We ran HSE on trigonal SrMg$_2$P$_2$ (P-3m1, #164) and found that its computed band gap is 2.1 eV.
We ran r2SCAN+rVV10 on MnP4 (C2/c) and found that its density is 4.00 g/cm³, its energy above competing phases is 27 meV/atom, its cohesive energy is 3.88 eV/atom and its states at Fermi level is 0.02 per eV per atom. When MnP4 (monoclinic 8-layer (8L), C2/c) is measured, the density is 4.082 g/cm³ (298 K, X-ray density).
We ran r²SCAN on trigonal KNbSiO$_5$ (P-3m1, #164) and found that its computed band gap is 2.8 eV.
When tetragonal LiNbWO$_6$ (P-42$_1$m, #113) is calculated with r²SCAN, the electronic permittivity is 4.97, the lowest optical vibration at Γ is 45 cm⁻¹, the highest vibration at Γ, with the longitudinal shift is 980 cm⁻¹ and the mean frequency of the polar vibrations is 51 cm⁻¹.
We ran r²SCAN on rhombohedral ScYAl$_2$N$_4$ (R3m, #160) and found that its computed smallest direct gap is 1.664 eV.
We ran r²SCAN on GdAg4In2 (I4/mmm) and found that its density is 9.44 g/cm³, its energy above competing phases is 66 meV/atom, its cohesive energy is 3.09 eV/atom and its states at Fermi level is 0.34 per eV per atom.
When rhombohedral Hg$_2$UO$_4$ (R-3m, #166) is calculated with r2SCAN+rVV10, the net moment is 0.0 μB/atom.
When TiS (P-6m2) is calculated with LDA (remark: doubtful), the density of states within about 0.2 eV of the Fermi level is 0.196 states/eV per atom.
We ran HSE on rhombohedral lead carbonate (R-3c, #167) and found that its net moment is 0.0 μB/atom.
When tetragonal Pd$_5$Cu$_{10}$Sn$_3$ (I4mm, #107) is calculated with GGA-PBEsol, the density is 9.98 g/cm³ and the states at Fermi level is 0.35 per eV per atom.
When cubic CaMgTl$_2$ (Fm-3m, #225) is calculated with r2SCAN, for the best-conducting or the mean polarisation (remark: above a zero of ε1 at 3.08 eV that is too damped to count), the energy of the lowest plasmon for the best-conducting or the mean polarisation is 10.98 eV.
We ran r²SCAN on hexagonal CrBe$_3$ (P6$_3$/mmc, #194) (non-spin-polarized) and found that its density is 3.75 g/cm³, its cohesive energy is 3.67 eV/atom and its states at Fermi level is 0.23 per eV per atom.
We ran HSE06@PBE on orthorhombic Sr$_2$SI$_2$ (Ibam, #72) and found that its computed band gap is 4.1 eV.
When alpha-La$_3$Al$_{11}$ is calculated with r2SCAN+rVV10, the volume is 21 Å³/atom.
When B2 TaMo is calculated with SevenNet-l3i5 (machine-learned potential), the volume is 17 Å³/atom.
We ran GGA-PBE on spinel cadmium manganite and found that its net moment is 0.0 μB/atom.
We ran r²SCAN on trigonal TiTaCN (P3m1, #156) and found that its lowest optical phonon at the zone centre (negative if imaginary) is 203.0 cm⁻¹, its resistivity from phonons at 300 K (in the basal plane) is 34.92 μΩ cm, its resistivity from phonons at 300 K (along c) is 18.27 μΩ cm, its electron-phonon coupling constant λ is 0.389 and its electrons' mean free path at 300 K is 8.016 nm.
When CsNbN2 (I-42d) is calculated with r2SCANh, the energy of formation is -1.0 eV/atom.
We ran r²SCAN on cubic RaPd$_2$ (Fd-3m, #227) and found that its density is 10.75 g/cm³, its energy above competing phases is -40 meV/atom, its cohesive energy is 3.73 eV/atom and its states at Fermi level is 0.23 per eV per atom.
When tetragonal Sr$_3$Zr$_2$O$_7$ (I4/mmm, #139) is calculated with the Bethe-Salpeter equation (on r2SCAN's bands, from G0W0's gap), the computed photon energy of the first bright exciton (counted from G0W0's gap) is 5.47 eV.
When γ-lithium iron(III) oxide is calculated with derived from harmonic phonons (r2SCAN+U, with PBEsol+U's Born charges), the harmonic heat capacity per volume at 298 K by r2SCAN+U is 3.55 MJ/(m³·K).
We ran r²SCAN on tetragonal scandium diboride (I4$_1$/amd, #141) and found that its energy of formation is -0.8 eV/atom. In experiments on ScB2 (P6/mmm), the formation enthalpy is -63.3 kcal/mol (298 K).
We ran r2SCAN+rVV10 on monoclinic CaGeSe$_2$ (Pm, #6) and found that its mean electron mass is 0.31 m_e.
When monoclinic NaLu$_2$RuO$_6$ (P2$_1$/c, #14) is calculated with r²SCAN, the largest atomic moment is 1.58 μB, the magnetisation is 0.00 T and the lead of parallel spins over the best other order is -14 meV per magnetic atom.